r²SCAN run on CdTiGeO5 (C2/c) finished: 4p orbital population per Ge atom (occupied states) = 1.0, occupied Ge 4p band center relative to the valence band maximum = -3.95 eV, 2p orbital population per O atom (occupied states) = 5.0, occupied O 2p band center relative to the valence band maximum = -2.23 eV
r²SCAN+SOC run on matlockite-type neodymium oxychloride, p-type carriers finished: 900 K Seebeck coefficient when doped to 1e+18 carriers per cubic centimeter = 873 μV K⁻¹, 900 K Seebeck coefficient when doped to 1e+19 carriers per cubic centimeter = 675 μV K⁻¹, 900 K Seebeck coefficient when doped to 1e+20 carriers per cubic centimeter = 476 μV K⁻¹, 900 K Seebeck coefficient when doped to 1e+21 carriers per cubic centimeter = 278 μV K⁻¹
HSE run on CaCd3 (Pm-3m) finished: density of electronic states g(E) within roughly 0.2 eV on either side of the Fermi level = 0.481 states/eV per atom, ⟨v_F⟩ = 9.058 10⁵ m/s
rev-vdW-DF2 run on Y2PdAg (P4/mmm) finished: formation energy = -0.64 eV per atom
r²SCAN run on corundum-type vanadium sesquioxide (R-3c), bromine atom occupying an oxygen lattice site, 1 in 24 finished: cell length a = 5.039 Å, lattice parameter c = 14.14 Å, avg. dopant–NN distance (4 neighbors) = 2.372 Å, lattice volume change on a per-atom basis = 4.244 %
r²SCAN+rVV10 run on CsKCaBr4 (I4mm) finished: conduction-band effective mass = 0.41 m₀
r²SCAN run on PdPt3S4 (P4_2/m) finished: formation energy = -0.50 eV per atom
r²SCAN run on Sc4PdCu3 (P4/mmm) finished: shortest Sc–Cu bond length = 2.81 Å, shortest Sc–Pd bond length = 2.84 Å